Simulation summary

Crystal; Space group; Theory; Result
tetragonal Sr2Ca3Bi2O2; P-4m2; optB86b-vdW; unit cell volume (Z = 1) 232.9 Å³
hexagonal Mg2CdBN3; P6_3/mmc; TM; "volume of the conventional unit cell (14 atoms) 191.5 Å³; volume per atom 13.68 Å³"
MgTiO2; P63/mmc; r2SCAN+U; unit cell volume (8 atoms) 75.20 Å³
orthorhombic CaZn2S2Te; Imm2; MACE-MPA-0 (machine-learned potential); "cell volume V 321.7 Å³; number of formula units Z 2"
tetragonal ordered Ge0.5Si0.5Se2; I-4; r2SCAN+rVV10; "volume of the unit cell 315.6 Å³; number of atoms in the cell 12"
trigonal Cd6S5Se; P3m1; PET-MAD-S 1.6 (machine-learned potential); "unit cell volume 310.7 Å³; number of atoms in the cell 12"
tetragonal Sc3Zn2Sn; P4/mmm; SevenNet-0 (machine-learned potential); "unit cell volume 120.9 Å³; number of formula units Z 1; volume per atom 20.14 Å³"
CdGaSbTe; I212121; r2SCAN; "unit-cell volume (16 atoms) 512.2 Å³; volume per atom 32.01 Å³"
monoclinic InCl3; C2/m; r2SCAN+D4; volume of the conventional unit cell (16 atoms) 430.1 Å³
monoclinic Mo2CrSi2B6P12; C2; HSE06; "conventional cell volume 715.8 Å³; number of formula units Z 2"
tetragonal RbCdCl2Br; P4/mmm; CHGNet 0.3.0 (machine-learned potential); "cell volume V 157.9 Å³; number of atoms in the cell 5; volume per atom 31.58 Å³"
rhombohedral ordered PbSe0.25S0.75; R-3m; r2SCAN+rVV10; "unit cell volume (hexagonal axes) 645.4 Å³; number of atoms in the cell 24"